{"compound": "Cd5Ni4Pd2Zn", "space_group": "I4/mmm", "method": "rev-vdW-DF2", "remark": "doubtful: it includes the strain energy of another functional's geometry", "E_mix (ref. PdNi2Zn3 and PdNi2Cd3, both P4/mmm) [meV/atom]": 11.27}